First-principles data

Calculations on zinc-blende BP (space group F-43m) with PW91 yield a unit cell volume of 94.07 Å³ and a number of formula units Z of 4.
Calculations on Zn3SiGe2P6 (space group C2) with r2SCANh yield a unit cell volume (24 atoms) of 466.6 Å³ and a volume per atom of 19.44 Å³.